DFT results

Crystal, Space group, Functional, Remark, Magnetic moment [μB/formula unit]
Al8Fe4Gd, I4/mmm, PBE+U, other calculations of this phase find no net moment, 12.40